First-principles data

optB86b-vdW predicts that TaIrTe4 in Pmn21 has a magnetic moment of 0.00 μB/formula unit. r2SCAN+rVV10 gives InZnGeAs3 in #8 a magnetic moment of 0.00 μB/formula unit. HSEsol predicts that CaTi2O5 in Cmcm has a magnetic moment of 0.00 μB/formula unit. BEEF-vdW gives NiGa2S4 in C2/m a magnetic moment of 0.00 μB/formula unit. DFT-r2SCAN gives RuYCaSrO6 in #7 a magnetic moment of 0.00 μB/formula unit. AM05 predicts that Fe4GeSi3 in R3 has a magnetic moment of 0.4 μB/formula unit. DFT-r2SCAN gives Cd3Fe7Ba2O14 in #12 a magnetic moment of 0.08 μB/formula unit. BEEF-vdW gives stannite SnCoCu2S4 (remark: in its own antiferromagnetic order) a magnetic moment of 0.00 μB/formula unit. DFT-r2SCAN gives Zr2BP in #166 a magnetic moment of 0.00 μB/formula unit. DFT-r2SCAN predicts that ZnPdLa in #62 has a magnetic moment of 0.00 μB/formula unit. DFT-r2SCAN gives SiTe2 in I-43m a magnetic moment of 0.00 μB/formula unit. DFT-PBEsol gives AuCuNi5Ir in #71 (remark: doubtful; another spin order may be lower) a magnetic moment of 1.39 μB/formula unit. DFT-HSE06 predicts that Ti5O9(SO3) in P-1 has a magnetic moment of 0.00 μB/formula unit. DFT-PBE gives Li5AlGe2 in Pmmn a magnetic moment of 0.00 μB/formula unit. DFT-PBEsol gives LiBC4N4 in #215 a magnetic moment of 0.00 μB/formula unit. DFT-HSE06 gives CrSc3N4 in #13 (remark: not the ground state) a magnetic moment of 3.00 μB/formula unit. SCAN+rVV10 gives MoGeO4 in #109 a magnetic moment of 2.00 μB/formula unit. r2SCAN+rVV10 gives hexagonal In2ZnS4 in #156 a magnetic moment of 0.00 μB/formula unit. r2SCAN+rVV10 predicts that BeIrBa in #129 has a magnetic moment of 0.00 μB/formula unit. DFT-r2SCAN predicts that Fe4GdB in #191 has a magnetic moment of 1.36 μB/formula unit. DFT-r2SCAN predicts that Al2Be16Si2C11 in #164 has a magnetic moment of 0.00 μB/formula unit. r2SCAN+rVV10 predicts that Zr2ScPo4Te2 in #10 has a magnetic moment of 0.00 μB/formula unit. DFT-r2SCAN predicts that Fe8Ti3Hf2Sb3 in #221 has a magnetic moment of 0.00 μB/formula unit. DFT-PBEsol gives HoNaRb2F6 in #87 (remark: other calculations of this phase find no net moment) a magnetic moment of 4.0 μB/formula unit. DFT-r2SCAN gives ZnGa2TiO6 in I212121 a magnetic moment of 0.00 μB/formula unit. DFT-PBEsol gives Hf3Nb2Cr3N8 in Pm (remark: another spin order may be lower) a magnetic moment of 6.67 μB/formula unit. rev-vdW-DF2 predicts that AlAu6Mo in #123 (remark: not the ground state; doubtful: the run may have ended in a false, metastable or unconverged electronic or spin state) has a magnetic moment of 0.00 μB/formula unit. DFT-r2SCAN predicts that AcNiGe3 in I4mm has a magnetic moment of 0.00 μB/formula unit. DFT (LDA) gives L10 NiFe in P4/mmm a magnetic moment of 3.04 μB/formula unit. DFT-r2SCAN gives Nb2ZrZnN4 in #58 a magnetic moment of 0.00 μB/formula unit. DFT (LDA) gives Fe8Ir in #139 a magnetic moment of 0.02 μB/formula unit. r2SCAN+rVV10 gives HgPb2O2Cl2 in #12 a magnetic moment of 0.00 μB/formula unit.